DFT results

r2SCAN+rVV10 predicts that TiSi(110) (Pnma) on top of La2SiO5(10-1) (P21/c) (remark: this method failed a lab check: work of separation) has a work of separation of 1.38 J m⁻².
r2SCAN+rVV10 predicts that BaMg2As2(10-11) (P-3m1) on top of CuScS2(11-20) (P3m1) has a work of separation of 0.86 J m⁻², a minimum atom–atom distance between film and substrate of 2.38 angstrom and an interface dipole potential of -1.19 eV.
r2SCAN+rVV10 predicts that Ag(110) (Fm-3m) on top of TaAs2(20-1) (C2/m), fit 2 has a work of separation of 1.81 J m⁻², a minimum atom–atom distance between film and substrate of 2.49 angstrom and a work function of Ag minus that of TaAs2 of -0.896 eV.
r2SCAN+rVV10 gives Im-3m W(110) on Fd-3m Ca2Nb2O7(110) (remark: this method failed a lab check: work of separation) a work of separation of 1.09 J m⁻².
r2SCAN+rVV10 predicts that CdS(10-10) (P63mc) on top of BaZrO3(100) (Pm-3m) has a work of separation of 0.742 J m⁻², a minimum atom–atom distance between film and substrate of 2.19 angstrom and an interface dipole potential of 2.48 eV.
r2SCAN+rVV10 gives Au(111) (Fm-3m) on top of Cd2GeAs4(001) (Pnma) (remark: this method failed a lab check: work of separation) a work of separation of 1.18 J m⁻².
r2SCAN+rVV10 predicts that W(110)/MgGa2O4(001) (spinel type) (remark: this method failed a lab check: a work of adhesion's change between two substrates) has a work of separation of 1.36 J m⁻², a W_adh (upper limit 2 × metal surface energy) of 1.36 J m⁻² and a contact angle of 131 °.
r2SCAN+rVV10 gives P4/nmm CuMnAs(100) on P-3m1 SrZn2As2(0001) (remark: this method failed a lab check: work of separation) a work of separation of 1.27 J m⁻².
r2SCAN+rVV10 predicts that RuAl(100) (Pm-3m) on top of CoGe(110) (C2/m) has a work of separation of 4.90 J m⁻², a minimum atom–atom distance between film and substrate of 2.34 angstrom and a work function of RuAl minus that of CoGe of -0.42 eV.
r2SCAN+rVV10 predicts that GaP(110) (F-43m) on top of Sr3V2O8(01-12) (R-3m) has a work of separation of 1.11 J m⁻², a minimum atom–atom distance between film and substrate of 2.01 angstrom and an interface dipole potential of 1.95 eV.
r2SCAN+rVV10 predicts that P63/mmc WSe2(0001) on R-3m SrNiF6(11-20) has a work of separation of 0.418 J m⁻², a minimum atom–atom distance between film and substrate of 2.87 angstrom and an interface dipole potential of -2.28 eV.
r2SCAN+rVV10 gives Mg(0001) (P63/mmc) on top of V3Ge(111) (Pm-3n) a work of separation of 2.27 J m⁻², a minimum atom–atom distance between film and substrate of 2.73 angstrom and a work function of Mg minus that of V3Ge of -0.0405 eV.
r2SCAN+rVV10 gives AgCl(100) (Fm-3m) on top of BaNb2O6(021) (C2221) a work of separation of 0.629 J m⁻², a minimum atom–atom distance between film and substrate of 2.24 angstrom and an interface dipole potential of 0.614 eV.
r2SCAN+rVV10 gives P63/m Nb3Se4(10-10) on P21/m TaS3(10-2) a work of separation of 1.21 J m⁻², a minimum atom–atom distance between film and substrate of 2.57 angstrom and a work function of Nb3Se4 minus that of TaS3 of -1.15 eV.
r2SCAN+rVV10 gives Pd3P2S8(0001) (P-3m1) on top of Bi2Se3(0001) (R-3m) a work of separation of 0.10 J m⁻², a minimum atom–atom distance between film and substrate of 3.58 angstrom and an interface dipole potential of -0.07 eV.
r2SCAN+rVV10 gives In(101)/TiN(001) (rock salt type) a work of separation of 1.04 J m⁻², a W_adh (upper limit 2 × metal surface energy) of 1.03 J m⁻², a contact angle of 0 ° and an interfacial separation of 2.95 angstrom.